orthorhombic zirconium niobium nitride ZrNbN₂ (Pmmn) was studied in PBEsol+DMFT, where its electronic heat capacity coefficient γ equals 3.988 mJ/(mol K²).
Within PBEsol+DMFT, Nb2WGe2 (P4/mbm) is found to have an electronic heat capacity coefficient γ of 7.650 mJ/(mol K²).
AgCo4 (I4/m) was studied in PBEsol+DMFT, where its electronic heat capacity coefficient γ equals 104.15 mJ/(mol K²).
FeB-type TiB (under biaxial strain of -2.4% in the (010) plane) was studied in PBEsol+DMFT, where its electronic heat capacity coefficient γ equals 2.578 mJ/(mol K²). Experimentally, unstrained TiB (Pnma) has a Sommerfeld coefficient of 2.96 mJ/(mol K²).